First-principles data

At the PBEsol level, L12 TiRh3 shows a volume of the conventional unit cell of 54.82 Å³ and a number of formula units Z of 1.
According to r2SCAN, Li6Er(BO3)3 (P21/c) has a cell volume V of 738.0 Å³, a number of atoms in the cell of 76 and a volume per atom of 9.710 Å³.
At the PBE level, Ruddlesden-Popper Ba3Zr2S7 (No. 139) shows a volume of the unit cell of 649.3 Å³ and a number of atoms in the cell of 24.
According to r2SCAN, Sr2CaTi3O9 (P4/mmm) has a volume of the unit cell (Z = 1) of 176.4 Å³.
According to SevenNet-l3i5 (machine-learned potential), TaVC2 (No. 187) has a unit cell volume (Z = 1) of 42.10 Å³.
At the r2SCAN+rVV10 level, Ni2CuIn (P4/mmm) shows a unit-cell volume (Z = 1) of 50.99 Å³.
According to r2SCAN, Eu2Ta2O7Cl2 (No. 12) has a volume of the unit cell (26 atoms) of 376.5 Å³ and a volume per atom of 14.48 Å³.
According to PBEsol, LiSr2AsO (P4/mmm) has a unit cell volume (Z = 1) of 102.9 Å³ and a volume per atom of 20.57 Å³.
At the r2SCAN level, LaLuSbBi (No. 8) shows a volume of the conventional unit cell (Z = 2) of 259.1 Å³.
At the r2SCAN+rVV10 level, Ho5CoBi2 (No. 62) shows a volume of the unit cell (32 atoms) of 842.9 Å³.
According to PET-OMAD-S (machine-learned potential), Nb3Mo5 (Im-3m) has a unit cell volume (16 atoms) of 256.7 Å³.
At the PBEsol level, BaTiNiAs2 (I-4m2) shows a conventional cell volume (Z = 2) of 208.9 Å³.